| formula | symmetry | system | method | 50% thermal conductivity accumulation frequency at 100 nm grain size [cm⁻¹] | 90% thermal conductivity accumulation frequency at 100 nm grain size [cm⁻¹] |
|---|---|---|---|---|---|
| ZnBaSi3O8 | P-1, no. 2 | at a temperature of 300 K | DFT (r2SCAN) | 57 | 353 |
| Al4BaS7 | Pmn2_1, no. 31 | at a temperature of 600 K | DFT (r2SCAN) | 142 | 437 |
| TiNa2Cl4 | Pbam, no. 55 | at a temperature of 300 K | r²SCAN+U | 60 | 178 |
| Ca(HF2)2 | Fddd | at 300 K | DFT (r2SCAN) | 93 | 235 |
| β-chromium(III) arsenate | - | at a temperature of 600 K | r²SCAN+U | 98 | 238 |
| InYSe3 | P3m1, no. 156 | at a temperature of 600 K | r²SCAN+rVV10 | 48 | 81 |
| Na4Li5B3O9 | C2/c, no. 15 | at a temperature of 300 K | DFT (r2SCAN) | 66 | 222 |
| TbCrTeO6 | P-31c | at 600 K | r²SCAN+U | 85 | 327 |